Simulation summary

Formula; Method; Interfacial distance [angstrom]
Cu3Au(111) deposited on Ca-terminated CaZrO3(010); r2SCAN+rVV10; 2.33